{"compound": "Ca3Cu4Sn4", "space_group": "No. 71", "method": "r2SCAN", "optical reflectivity R at 450 nm [%]": 46, "optical reflectivity R at 550 nm [%]": 42, "optical reflectivity R at 633 nm [%]": 43, "optical reflectivity R at 650 nm [%]": 42}
{"compound": "SrPt4Tl", "space_group": "No. 216", "method": "r2SCAN", "optical reflectivity R at 450 nm [%]": 57, "optical reflectivity R at 550 nm [%]": 59, "optical reflectivity R at 633 nm [%]": 58, "optical reflectivity R at 650 nm [%]": 56}
{"compound": "LiRh", "space_group": "No. 187", "method": "r2SCAN", "optical reflectivity R at 450 nm [%]": 68, "optical reflectivity R at 550 nm [%]": 64, "optical reflectivity R at 633 nm [%]": 65, "optical reflectivity R at 650 nm [%]": 65}
{"compound": "La2Pt3AgAl4", "space_group": "No. 115", "method": "r2SCAN", "optical reflectivity R at 450 nm [%]": 53, "optical reflectivity R at 550 nm [%]": 56, "optical reflectivity R at 633 nm [%]": 62, "optical reflectivity R at 650 nm [%]": 63}
{"compound": "Sr2Ag4In5", "space_group": "No. 69", "method": "r2SCAN", "optical reflectivity R at 450 nm [%]": 61, "optical reflectivity R at 550 nm [%]": 63, "optical reflectivity R at 633 nm [%]": 64, "optical reflectivity R at 650 nm [%]": 64}
{"compound": "SrZn6Si2", "space_group": "P4/mmm", "method": "r2SCAN", "optical reflectivity R at 450 nm [%]": 64, "optical reflectivity R at 550 nm [%]": 61, "optical reflectivity R at 633 nm [%]": 63, "optical reflectivity R at 650 nm [%]": 63}
{"compound": "CaGa3Ge", "space_group": "Cm", "method": "r2SCAN", "optical reflectivity R at 450 nm [%]": 60, "optical reflectivity R at 550 nm [%]": 62, "optical reflectivity R at 633 nm [%]": 60, "optical reflectivity R at 650 nm [%]": 60}
{"compound": "BaZnSi", "space_group": "P63/mmc", "method": "r2SCAN", "optical reflectivity R at 450 nm [%]": 36, "optical reflectivity R at 550 nm [%]": 31, "optical reflectivity R at 633 nm [%]": 42, "optical reflectivity R at 650 nm [%]": 44}
{"compound": "NiCuAs2", "space_group": "No. 164", "method": "r2SCAN", "optical reflectivity R at 450 nm [%]": 62, "optical reflectivity R at 550 nm [%]": 68, "optical reflectivity R at 633 nm [%]": 73, "optical reflectivity R at 650 nm [%]": 73}
{"compound": "Hf6AlBi2", "space_group": "No. 189", "method": "r2SCAN", "optical reflectivity R at 450 nm [%]": 39, "optical reflectivity R at 550 nm [%]": 57, "optical reflectivity R at 633 nm [%]": 55, "optical reflectivity R at 650 nm [%]": 54}
{"compound": "Ta5Cu4Ge4", "space_group": "No. 87", "method": "r2SCAN", "optical reflectivity R at 450 nm [%]": 46, "optical reflectivity R at 550 nm [%]": 49, "optical reflectivity R at 633 nm [%]": 52, "optical reflectivity R at 650 nm [%]": 52}
{"compound": "Ho3Cu4Ge4", "space_group": "No. 71", "method": "r2SCAN", "optical reflectivity R at 450 nm [%]": 47, "optical reflectivity R at 550 nm [%]": 44, "optical reflectivity R at 633 nm [%]": 48, "optical reflectivity R at 650 nm [%]": 49}
{"compound": "BaPtAl9", "space_group": "P63/mmc", "method": "r2SCAN", "optical reflectivity R at 450 nm [%]": 66, "optical reflectivity R at 550 nm [%]": 65, "optical reflectivity R at 633 nm [%]": 66, "optical reflectivity R at 650 nm [%]": 66}
{"compound": "Ca2NiCu3", "space_group": "No. 194", "method": "r2SCAN", "optical reflectivity R at 450 nm [%]": 54, "optical reflectivity R at 550 nm [%]": 61, "optical reflectivity R at 633 nm [%]": 64, "optical reflectivity R at 650 nm [%]": 64}
{"compound": "CaRuPF", "space_group": "No. 129", "method": "r2SCAN", "optical reflectivity R at 450 nm [%]": 38, "optical reflectivity R at 550 nm [%]": 44, "optical reflectivity R at 633 nm [%]": 40, "optical reflectivity R at 650 nm [%]": 40}
{"compound": "LaPd4GaAl2", "space_group": "R-3m", "method": "r2SCAN", "optical reflectivity R at 450 nm [%]": 43, "optical reflectivity R at 550 nm [%]": 58, "optical reflectivity R at 633 nm [%]": 71, "optical reflectivity R at 650 nm [%]": 72}
{"compound": "Zr2Au", "space_group": "No. 139", "method": "r2SCAN", "optical reflectivity R at 450 nm [%]": 60, "optical reflectivity R at 550 nm [%]": 56, "optical reflectivity R at 633 nm [%]": 60, "optical reflectivity R at 650 nm [%]": 59}
{"compound": "La2Pd4AuZn3", "space_group": "No. 115", "method": "r2SCAN", "optical reflectivity R at 450 nm [%]": 48, "optical reflectivity R at 550 nm [%]": 47, "optical reflectivity R at 633 nm [%]": 60, "optical reflectivity R at 650 nm [%]": 62}
{"compound": "CoIr2Ge4", "space_group": "No. 12", "method": "r2SCAN", "optical reflectivity R at 450 nm [%]": 45, "optical reflectivity R at 550 nm [%]": 48, "optical reflectivity R at 633 nm [%]": 46, "optical reflectivity R at 650 nm [%]": 46}
{"compound": "Y3Ni2", "space_group": "No. 65", "method": "r2SCAN", "optical reflectivity R at 450 nm [%]": 53, "optical reflectivity R at 550 nm [%]": 54, "optical reflectivity R at 633 nm [%]": 59, "optical reflectivity R at 650 nm [%]": 59}
{"compound": "Zr2GeAs", "space_group": "No. 166", "method": "r2SCAN", "optical reflectivity R at 450 nm [%]": 46, "optical reflectivity R at 550 nm [%]": 53, "optical reflectivity R at 633 nm [%]": 46, "optical reflectivity R at 650 nm [%]": 45}
{"compound": "SrZn2GaSi", "space_group": "Imm2", "method": "r2SCAN", "optical reflectivity R at 450 nm [%]": 57, "optical reflectivity R at 550 nm [%]": 55, "optical reflectivity R at 633 nm [%]": 46, "optical reflectivity R at 650 nm [%]": 45}
{"compound": "Sr2CaIr", "space_group": "Pnma", "method": "r2SCAN", "optical reflectivity R at 450 nm [%]": 46, "optical reflectivity R at 550 nm [%]": 48, "optical reflectivity R at 633 nm [%]": 49, "optical reflectivity R at 650 nm [%]": 48}
{"compound": "CaMg2In5", "space_group": "No. 139", "method": "r2SCAN", "optical reflectivity R at 450 nm [%]": 81, "optical reflectivity R at 550 nm [%]": 81, "optical reflectivity R at 633 nm [%]": 82, "optical reflectivity R at 650 nm [%]": 81}